Computed values

DFT-r2SCAN run on Al₅MnPt₆ (C2/m) finished: N_3d(EF) of Mn in states/(eV·Mn atom) = 0.30, N_5d(EF) of Pt in states/(eV·Pt atom) = 0.20, N_3p(EF) of Al in states/(eV·Al atom) = 0.21
r2SCAN+rVV10 run on KNpS₃ (Pm3̄m) finished: N_6d(EF) of Np in states/(eV·Np atom) = 0.050, N_5f(EF) of Np in states/(eV·Np atom) = 1.23, N_3p(EF) of S in states/(eV·S atom) = 0.24
DFT-r2SCAN run on GaTi₆Zn₅ (Cmmm) finished: N_3d(EF) of Ti in states/(eV·Ti atom) = 1.08, N_3d(EF) of Zn in states/(eV·Zn atom) = 0.016, N_4s(EF) of Ga in states/(eV·Ga atom) = 0.010, N_4p(EF) of Ga in states/(eV·Ga atom) = 0.17
DFT-r2SCAN run on Nb₃Sn₂V₄ (P3̄m1) finished: N_4d(EF) of Nb in states/(eV·Nb atom) = 0.47, N_3d(EF) of V in states/(eV·V atom) = 0.53, N_5s(EF) of Sn in states/(eV·Sn atom) = 0.013, N_5p(EF) of Sn in states/(eV·Sn atom) = 0.062
DFT-r2SCAN run on Mg₂NiSc (I4/mmm) finished: N_3d(EF) of Sc in states/(eV·Sc atom) = 0.94, N_3d(EF) of Ni in states/(eV·Ni atom) = 0.57
DFT-r2SCAN run on AsBa₂InPd₆ (R3̄m) finished: N_5d(EF) of Ba in states/(eV·Ba atom) = 0.081, N_4d(EF) of Pd in states/(eV·Pd atom) = 0.15, N_5s(EF) of In in states/(eV·In atom) = 0.002, N_5p(EF) of In in states/(eV·In atom) = 0.085, N_4s(EF) of As in states/(eV·As atom) = 0.002, N_4p(EF) of As in states/(eV·As atom) = 0.29
DFT-r2SCAN run on CaLa₇ (Fm3̄m) finished: N_3d(EF) of Ca in states/(eV·Ca atom) = 0.20, N_5d(EF) of La in states/(eV·La atom) = 0.96, N_4f(EF) of La in states/(eV·La atom) = 0.098
DFT-r2SCAN run on CuPd₂Zn₅ (I4/mmm) finished: N_4d(EF) of Pd in states/(eV·Pd atom) = 0.21, N_3d(EF) of Cu in states/(eV·Cu atom) = 0.071, N_3d(EF) of Zn in states/(eV·Zn atom) = 0.007
r2SCAN+rVV10 run on FLa₈P₃Se₄ (R3̄m) finished: N_5d(EF) of La in states/(eV·La atom) = 0.72, N_4f(EF) of La in states/(eV·La atom) = 0.13, N_3p(EF) of P in states/(eV·P atom) = 0.063, N_4p(EF) of Se in states/(eV·Se atom) = 0.062, N_2p(EF) of F in states/(eV·F atom) = 0.043
DFT-r2SCAN run on CaMg2Ge (P4/nmm) finished: N_3d(EF) of Ca in states/(eV·Ca atom) = 0.16, N_4s(EF) of Ge in states/(eV·Ge atom) = 0.007, N_4p(EF) of Ge in states/(eV·Ge atom) = 0.028
DFT-r2SCAN run on IrMgSn₄ (I4/mcm) finished: N_5d(EF) of Ir in states/(eV·Ir atom) = 0.68, N_5s(EF) of Sn in states/(eV·Sn atom) = 0.16, N_5p(EF) of Sn in states/(eV·Sn atom) = 0.27
DFT-r2SCAN run on InMo₂Ti₃ (P4/mmm) finished: N_3d(EF) of Ti in states/(eV·Ti atom) = 0.76, N_4d(EF) of Mo in states/(eV·Mo atom) = 0.82, N_5s(EF) of In in states/(eV·In atom) = 0.020, N_5p(EF) of In in states/(eV·In atom) = 0.34
r2SCAN+U+rVV10 run on Ag₄Cl₁₂CsMn₃ (R32) finished: N_4d(EF) of Ag in states/(eV·Ag atom) = 0.39, N_3d(EF) of Mn in states/(eV·Mn atom) = 0.71, N_3p(EF) of Cl in states/(eV·Cl atom) = 0.44
DFT-r2SCAN run on AuBaGe (P6₃/mmc) finished: N_5d(EF) of Ba in states/(eV·Ba atom) = 0.49, N_5d(EF) of Au in states/(eV·Au atom) = 0.21, N_4s(EF) of Ge in states/(eV·Ge atom) = 0.030, N_4p(EF) of Ge in states/(eV·Ge atom) = 1.40
DFT-r2SCAN run on Fe₉Hf₂La (R3̄m) finished: N_5d(EF) of La in states/(eV·La atom) = 0.31, N_4f(EF) of La in states/(eV·La atom) = 0.056, N_5d(EF) of Hf in states/(eV·Hf atom) = 0.34, N_3d(EF) of Fe in states/(eV·Fe atom) = 0.42
DFT-r2SCAN run on VRu2Rh (P4/mmm) finished: N_3d(EF) of V in states/(eV·V atom) = 0.76, N_4d(EF) of Ru in states/(eV·Ru atom) = 1.00, N_4d(EF) of Rh in states/(eV·Rh atom) = 0.54
DFT-r2SCAN run on Ca₃In₅Ni₂ (P4/mbm) finished: N_3d(EF) of Ca in states/(eV·Ca atom) = 0.30, N_3d(EF) of Ni in states/(eV·Ni atom) = 0.59, N_5s(EF) of In in states/(eV·In atom) = 0.042, N_5p(EF) of In in states/(eV·In atom) = 0.41
DFT-r2SCAN run on Ge₃Hf₃Zr₂ (P6₃/mcm) finished: N_5d(EF) of Hf in states/(eV·Hf atom) = 0.50, N_4d(EF) of Zr in states/(eV·Zr atom) = 0.67, N_4s(EF) of Ge in states/(eV·Ge atom) = 0.006, N_4p(EF) of Ge in states/(eV·Ge atom) = 0.074
DFT-r2SCAN run on Al₃Mg₂Pt₄ (Cmce) finished: N_5d(EF) of Pt in states/(eV·Pt atom) = 0.19, N_3p(EF) of Al in states/(eV·Al atom) = 0.38
DFT-r2SCAN run on MoMn2 (P63/mmc) finished: N_4d(EF) of Mo in states/(eV·Mo atom) = 0.85, N_3d(EF) of Mn in states/(eV·Mn atom) = 0.62
DFT-r2SCAN run on AuFeLa₃ (C2/m) finished: N_5d(EF) of La in states/(eV·La atom) = 0.88, N_4f(EF) of La in states/(eV·La atom) = 0.094, N_3d(EF) of Fe in states/(eV·Fe atom) = 0.69, N_5d(EF) of Au in states/(eV·Au atom) = 0.060
DFT-r2SCAN run on CoScSn₃ (Cmmm) finished: N_3d(EF) of Sc in states/(eV·Sc atom) = 0.81, N_3d(EF) of Co in states/(eV·Co atom) = 0.87, N_5s(EF) of Sn in states/(eV·Sn atom) = 0.024, N_5p(EF) of Sn in states/(eV·Sn atom) = 0.21
DFT-r2SCAN run on Ru₂ScTi (P4/mmm) finished: N_3d(EF) of Sc in states/(eV·Sc atom) = 0.27, N_3d(EF) of Ti in states/(eV·Ti atom) = 0.45, N_4d(EF) of Ru in states/(eV·Ru atom) = 0.26
DFT-r2SCAN run on Ga₂GeMg (P4/mmm) finished: N_4s(EF) of Ga in states/(eV·Ga atom) = 0.14, N_4p(EF) of Ga in states/(eV·Ga atom) = 0.26, N_4s(EF) of Ge in states/(eV·Ge atom) = 0.074, N_4p(EF) of Ge in states/(eV·Ge atom) = 0.45